Calculated properties

r2SCAN+rVV10 predicts that the HfO2 (001) (baddeleyite structure)–Ca (001) interface has a vertical distance across the interface of 1.34 Å. r2SCAN+rVV10 predicts that Li(110) on NiGe(210) (MnP structure) has a vertical distance across the interface of 1.36 Å. r2SCAN+rVV10 gives monolayer WSe2 on NbN(100) an out-of-plane spacing between the 2D layer and the electrode of 2.96 Å, a WF of the contact of 3.12 eV and a change in vacuum level upon adsorption of the 2D material of 0.722 eV. r2SCAN+rVV10 gives the ZrO2 (100) (polar orthorhombic hafnia structure)–Pt (111) interface a vertical distance across the interface of 1.92 Å.